Computed values

Crystal	Symmetry	Theory	Result
CuO6Ra2Se	I4/mmm	HSE06	magnetic moment 0.00 μB/formula unit
Ta5Si3B	P63/mcm	r²SCAN	total spin moment per formula unit 0.00 μB
Y2Cu3	Cmcm	r²SCAN	total spin moment per formula unit 0.00 μB
BeHPO4·5H2O	P1	r2SCAN+rVV10	net moment per formula unit 0.00 μB
In4Li3Pd4	Pm	r2SCAN+rVV10	magnetic moment 0.00 μB/formula unit
MnNi7	Fm-3m	r²SCAN	magnetic moment 8.41 μB per formula unit
CrN2Ra	Cmce	r²SCAN	net magnetic moment 0.00 μB/formula unit
CsBeNbSe4	I-4	r²SCAN	total spin moment 0.00 μB/formula unit
Ag3O4V	C2/c	HSEsol	net moment per formula unit 0.00 μB
MoN2Zr	P63/mmc	r²SCAN	magnetic moment 0.00 μB per formula unit
BaCr2MnO8	C2/m	r²SCAN	total magnetic moment 0.00 μB per formula unit
BiO3Zn	R3	r²SCAN	net moment 0.00 μB/formula unit